DFT results

Ba2MoWO8 in I-4, No. 82 / PBEsol / calculated density 5.761 g/cc / average nearest-neighbor distance 1.940 Å / a-axis lattice constant 5.595 Å / cell parameter along the c axis 12.57 Å / average distance between Mo and its 4 nearest neighbours 1.776 Å / average distance between W and its 4 nearest neighbours 1.795 Å
lithium calcium borate in P63/m, No. 176 / r2SCAN / calculated density 2.58 g/cc / E_hull (compound itself excluded from the hull) 33 meV/atom / atomization energy per atom 5.90 eV per atom
CsTlF3 in R-3, No. 148 / r2SCAN+rVV10 / calculated density 6.17 g/cc / atomization energy per atom 3.64 eV per atom
Rh2Se3 in Pbcn, No. 60, no spin / r2SCAN+rVV10 / calculated density 8.11 g/cc / atomization energy per atom 4.47 eV per atom / Fermi-level density of states 0.064 per eV per atom
sodium hexachlorotantalate in P312, No. 149 / r2SCAN+rVV10 / calculated density 3.20 g/cc / E_hull (compound itself excluded from the hull) 20 meV/atom / atomization energy per atom 3.94 eV per atom
rubidium tantalate in Amm2, No. 38 / r2SCAN / calculated density 7.87 g/cc / E_hull (compound itself excluded from the hull) 21 meV/atom / atomization energy per atom 6.28 eV per atom
KPt2Al3 in P-3m1, No. 164 / r2SCAN / calculated density 6.67 g/cc / atomization energy per atom 4.53 eV per atom / Fermi-level density of states 0.382 per eV per atom
Cd(OH)2 in Cm / r2SCAN+rVV10 / calculated density 4.96 g/cc / E_hull (compound itself excluded from the hull) -24 meV/atom / atomization energy per atom 3.53 eV per atom; vs experiment: density = 4.81 g/cm³ (γ, monoclinic Im, powder, directly measured density, not X-ray)
Li2TaNbO4 in C2, No. 5, no spin / r2SCAN / calculated density 7.80 g/cc / atomization energy per atom 5.96 eV per atom / Fermi-level density of states 0.272 per eV per atom
Sc5Si3 in P63/mcm, No. 193 / r2SCAN / calculated density 3.27 g/cc / E_hull (compound itself excluded from the hull) -90 meV/atom / atomization energy per atom 5.08 eV per atom / Fermi-level density of states 0.60 per eV per atom; vs experiment: density = 3.3 g/cm³ (Mn5Si3 type)
BaNiP2 in Cmcm / r2SCAN / calculated density 4.32 g/cc / E_hull (compound itself excluded from the hull) 17 meV/atom / atomization energy per atom 4.29 eV per atom
ThHgPb in P4/nmm, No. 129 / PBEsol / calculated density 12.65 g/cc / Fermi-level density of states 0.59 per eV per atom
calcium bromide chloride in Pmn21, No. 31 / r2SCAN+rVV10 / calculated density 2.90 g/cc / E_hull (compound itself excluded from the hull) 12 meV/atom / atomization energy per atom 4.21 eV per atom
SrIr2 in Fd-3m, No. 227 / r2SCAN / calculated density 13.73 g/cc / atomization energy per atom 5.67 eV per atom / Fermi-level density of states 0.63 per eV per atom
HgBO2 in C2/c, No. 15 / r2SCAN / calculated density 6.59 g/cc / E_hull (compound itself excluded from the hull) 15 meV/atom / atomization energy per atom 4.78 eV per atom
PmAgSb2 in P4/nmm, No. 129 / r2SCAN+rVV10 / calculated density 8.19 g/cc / E_hull (compound itself excluded from the hull) -64 meV/atom / Fermi-level density of states 0.20 per eV per atom